{"formula": "Be2BPN4", "sg": "P21/c, no. 14", "xc": "r2SCAN", "unit cell volume (32 atoms) [Å³]": 238.4, "volume per atom [Å³]": 7.450}
{"formula": "Hf3Ni3PdAs4", "sg": "Pm, no. 6", "xc": "r2SCAN", "unit cell volume [Å³]": 180.1, "number of formula units Z": 1, "volume per atom [Å³]": 16.37}
{"formula": "TiTe", "sg": "F-43m", "xc": "PBEsol", "unit cell volume (8 atoms) [Å³]": 247.8, "volume per atom [Å³]": 30.98}
{"formula": "Mg2MoO5", "sg": "P-1", "xc": "r2SCAN", "unit cell volume (16 atoms) [Å³]": 174.2}
{"formula": "CsClF6", "sg": "R-3", "xc": "r2SCAN", "unit cell volume (hexagonal axes, Z = 3) [Å³]": 413.0}
{"formula": "copper gallium ditelluride", "sg": "R3m, no. 160", "xc": "PBE", "unit cell volume (hexagonal axes, 12 atoms) [Å³]": 352.6}
{"formula": "rock-salt PbSe", "sg": "Fm-3m", "xc": "PBEsol", "unit cell volume [Å³]": 227.1, "number of atoms in the cell": 8}
{"formula": "Al3GaN4", "sg": "P-43m, no. 215", "xc": "CHGNet 0.3.0 (machine-learned potential)", "unit cell volume [Å³]": 87.23, "number of formula units Z": 1, "volume per atom [Å³]": 10.90}
{"formula": "NaCl-type zirconium monosulfide", "xc": "PET-OMat-S (machine-learned potential)", "unit cell volume [Å³]": 142.8, "number of formula units Z": 4, "volume per atom [Å³]": 17.86}
{"formula": "HfNb3V2N6", "sg": "P3m1", "xc": "r2SCAN+SOC", "unit cell volume [Å³]": 121.5, "number of formula units Z": 1}
{"formula": "fcc copper", "xc": "GFN1-xTB (tight binding)", "unit cell volume [Å³]": 55.92, "number of atoms in the cell": 4, "volume per atom [Å³]": 13.98}
{"formula": "Ni5GaSi", "sg": "P4/mmm, no. 123", "xc": "TM", "unit cell volume (Z = 1) [Å³]": 80.15}
{"formula": "Zr2InC MAX phase", "sg": "P63/mmc", "xc": "MS2", "unit cell volume (Z = 2) [Å³]": 145.3}
{"formula": "Lu2MgHfTe6", "sg": "P-31m, no. 162", "xc": "r2SCAN+rVV10", "unit cell volume [Å³]": 615.0, "number of atoms in the cell": 20}
{"formula": "CaLu2O4", "sg": "P4122, no. 91", "xc": "r2SCAN", "unit cell volume [Å³]": 409.9, "number of formula units Z": 4, "volume per atom [Å³]": 14.64}
{"formula": "WMoGaB2", "sg": "Pmmn", "xc": "r2SCAN", "unit cell volume [Å³]": 110.8, "number of atoms in the cell": 10, "volume per atom [Å³]": 11.08}
{"formula": "BaSr2GaO4F", "sg": "I4/mcm", "xc": "PBEsol", "unit cell volume (36 atoms) [Å³]": 535.4}
{"formula": "TaRh4", "sg": "I4/mmm, no. 139", "xc": "PBEsol", "unit cell volume (10 atoms) [Å³]": 142.6, "volume per atom [Å³]": 14.26}
{"formula": "Al4AsPSb2", "sg": "P1, no. 1", "xc": "PBE", "unit cell volume (16 atoms) [Å³]": 414.5}
{"formula": "TlSr2FeO5", "sg": "P4/mmm, no. 123", "xc": "r2SCAN", "unit cell volume [Å³]": 124.5, "number of atoms in the cell": 9}
{"formula": "ZrTi3N4Cl4", "sg": "Cmm2, no. 35", "xc": "PET-OMat-S+D3(BJ) (machine-learned potential)", "unit cell volume [Å³]": 411.9, "number of atoms in the cell": 24}
{"formula": "TiSnAs2S2", "sg": "Imm2", "xc": "MACE-MPA-0 (machine-learned potential)", "unit cell volume (Z = 2) [Å³]": 271.3}
{"formula": "RbNa2Sc3Te6", "sg": "Cm, no. 8", "xc": "HSE12", "unit cell volume (24 atoms) [Å³]": 749.8, "volume per atom [Å³]": 31.24}
{"formula": "SnO2", "sg": "P42/nmc", "xc": "PET-MAD-S 1.6 (machine-learned potential)", "unit cell volume (6 atoms) [Å³]": 68.61, "volume per atom [Å³]": 11.43}
{"formula": "Fe3CoN4", "sg": "P-43m, no. 215", "xc": "PBEsol", "unit cell volume (Z = 1) [Å³]": 72.94}
{"formula": "Ag2CO3", "sg": "P21/m", "xc": "r2SCAN", "unit cell volume (Z = 2) [Å³]": 150.1, "volume per atom [Å³]": 12.51}
{"formula": "Y2TiNbSi2", "sg": "P-4m2, no. 115", "xc": "r2SCAN+D3(BJ)-ATM", "unit cell volume (Z = 1) [Å³]": 122.6, "volume per atom [Å³]": 20.44}
{"formula": "Cs2RhCl3I3", "sg": "R3m", "xc": "PBEsol", "unit cell volume (hexagonal axes, Z = 3) [Å³]": 923.2}
{"formula": "Sc2GeS4", "sg": "Fd-3m, no. 227", "xc": "r2SCAN", "unit cell volume [Å³]": 1261, "number of formula units Z": 8}
{"formula": "Li4CuNBr2", "sg": "Immm, no. 71", "xc": "MACE-MPA-0+D3(BJ) (machine-learned potential)", "unit cell volume [Å³]": 261.4, "number of atoms in the cell": 16}
{"formula": "LaZrTiIr2", "sg": "I-4m2, no. 119", "xc": "r2SCAN", "unit cell volume (10 atoms) [Å³]": 214.7, "volume per atom [Å³]": 21.47}
{"formula": "HfNb3Pt8", "sg": "Immm, no. 71", "xc": "HSE06", "unit cell volume (24 atoms) [Å³]": 391.6}